First-principles data

crystal	symmetry	theory	result
Pb2CuCl6	P21/c	r2SCAN+U+rVV10	energy above hull 12 meV/atom; density 5.20 g/cm³; formation energy with spin-orbit coupling -1.093 eV/atom
monoclinic PdCaO$_3$	P2$_1$/m	r2SCAN	energy above hull 0.0 meV/atom; cohesive energy 4.63 eV/atom; density 5.72 g/cm³
monoclinic CuNa$_4$TeO$_6$	C2/c	r2SCAN	energy above hull 0.0 meV/atom; cohesive energy 3.86 eV/atom; density 4.45 g/cm³; formation energy with spin-orbit coupling -1.557 eV/atom
CaLa3Ti4O12	Pm	r2SCAN+U	energy above hull 4 meV/atom; density 5.70 g/cm³
orthorhombic Al$_2$Sr$_5$F$_{16}$	Ccce	r2SCAN	energy above hull 0.0 meV/atom; cohesive energy 5.44 eV/atom; density 4.03 g/cm³
monoclinic VCdKBr$_6$	C2/c	r2SCAN+U+rVV10	energy above hull 37 meV/atom; density 3.97 g/cm³
AgSeO3	P-1, No. 2	r2SCAN+rVV10	energy above hull 105 meV/atom; cohesive energy 3.40 eV/atom; density 4.84 g/cm³
monoclinic La$_6$Ge$_2$NS	P2$_1$/c	r2SCAN+rVV10	energy above hull 27 meV/atom; cohesive energy 5.39 eV/atom; density 6.14 g/cm³
CsAgPuCl5	C2/c	r2SCAN+rVV10	energy above hull 64 meV/atom; cohesive energy 3.75 eV/atom; density 4.24 g/cm³; formation energy with spin-orbit coupling -1.959 eV/atom
monoclinic AuLaOSe	P2$_1$	r2SCAN+rVV10	energy above hull 92 meV/atom; cohesive energy 5.49 eV/atom; density 8.16 g/cm³; formation energy with spin-orbit coupling -2.087 eV/atom
orthorhombic Au$_2$BaP$_4$	Fddd	r2SCAN	energy above hull 0.0 meV/atom; cohesive energy 3.79 eV/atom; density 6.67 g/cm³; formation energy with spin-orbit coupling -0.585 eV/atom
tetragonal Al$_3$PdFe$_2$	P4/mmm	r2SCAN	energy above hull 49 meV/atom; cohesive energy 4.46 eV/atom; density 6.43 g/cm³
triclinic C$_9$H$_{18}$Cu$_2$N$_7$	P$\bar{1}$	r2SCAN+rVV10	energy above hull 182 meV/atom; cohesive energy 4.32 eV/atom; density 1.78 g/cm³
monoclinic ZnAgAsS$_3$	Cc	r2SCAN	energy above hull 35 meV/atom; cohesive energy 3.09 eV/atom; density 4.54 g/cm³
monoclinic C$_{12}$H$_{10}$N$_2$S$_2$	P2$_1$	r2SCAN+rVV10	energy above hull 268 meV/atom; cohesive energy 4.98 eV/atom; density 1.46 g/cm³
C24H40N2Si2	P-1	r2SCAN+rVV10	energy above hull 132 meV/atom; cohesive energy 4.51 eV/atom; density 1.13 g/cm³